compound & symmetry & case & experiment & functional & result \\
\hline
Cu$_3$TaTe$_4$ & P$\bar{4}$3m, cubic & Dy substituting for Cu & - & r²SCAN+rVV10 with HSE06 band edges & zero phonon line (hole capture at charge 0) 1.19 eV; relaxation energy (hole capture at charge 0) 0.06 eV; emission peak if radiative (hole capture at charge 0) 1.13 eV; emission width at 300 K (hole capture at charge 0) 0.13 eV \\
NaNpCl4 & Imma & - & - & HSE06 & calculated least direct gap 3.74 eV \\
MgTi3O6 & Ia-3 & - & - & r²SCAN & density 4.18 g/cm³; energy above competing phases 32 meV/atom; cohesive energy 6.45 eV/atom; states at Fermi level 0.58 per eV per atom \\
Rb2CuMoSe4 & Fddd & - & - & r²SCAN+rVV10 & calculated band gap 0.12 eV \\
BeBr$_2$ClRb & Cmc2$_1$ & - & - & r²SCAN & density 3.148 g/cm³; mean distance to the nearest neighbour 2.380 Å; lattice constant a 7.421 Å; lattice constant b 14.00 Å; lattice constant c 5.882 Å; mean distance from Cl to its nearest neighbour 2.051 Å \\
chalcopyrite magnesium silicon nitride & - & under 20 GPa & MgSiN2 (Pna21) at ambient pressure: band gap = 5.6 eV (X-ray emission and absorption) & HSE06 & calculated band gap 5.00 eV \\
O$_{12}$PtTe$_3$Tl$_2$ & R-3m & - & - & r²SCAN & calculated least direct gap 1.93 eV; calculated band gap with spin-orbit coupling 1.85 eV \\
BaCaMgBi2 & Cmc21 & electrons & - & HSE06+SOC & Seebeck coefficient at 600 K (doping 1e+19 per cm³) -188 μV/K; Seebeck coefficient at 600 K (doping 1e+20 per cm³) -104 μV/K \\
Cu$_3$Se$_2$Tl & C2/m & - & - & r²SCAN & gap slope with pressure -2.5 meV/GPa; calculated gap slope with log volume 0.11 eV; calculated least direct gap slope with log volume -0.98 eV; hydrostatic bulk modulus 44.7 GPa \\
ordered Hf$_{0.5}$Ti$_{0.5}$Ir$_2$Zn & I-4m2 & -1.6% isotropic strain within the (001) plane & - & GAM & density of states within about 0.4 eV of the Fermi level 0.359 states/eV per atom \\
NaTi$_2$O$_4$(OH) homobilayer & - & - & - & r²SCAN+rVV10 & work of separation 0.484 J/m²; shear stiffness 22.1 GPa/nm; gap between the layers' outermost nuclei 1.46 Å \\
Hg$_2$P$_2$Se$_6$ & C2/c & O$_\text{Se}$, 8f site at (0.21, 0.11, 0.16) & - & r²SCAN+rVV10 with HSE06 band edges & emission width at 300 K (hole capture at charge -2) 0.46 eV \\
C$_3$OsSc$_3$ & Cmcm & 189Os Mössbauer resonance & - & r²SCAN & isomer shift against a source of ¹⁸⁹Ir (Os) -1.89 mm/s \\
ZnSnP$_2$ (110) deposited on CuGaSe$_2$ (110) & - & - & - & r²SCAN+rVV10 & work of separation 1.56 J/m²; shortest distance across 2.21 Å; interface dipole -0.02 eV \\
Sb$_2$SiZn & I-42d & P$_\text{Sb}$, 1-in-32 replacement & - & HSE06 & substitution energy -0.33 eV \\
Cu$_2$LaO$_4$Y & P-3m1 & - & - & r²SCAN & strongest infrared line 297 cm-1; strongest infrared line's intensity 2482 km/mol; total infrared intensity 4453 km/mol; highest polar longitudinal frequency 712 cm-1 \\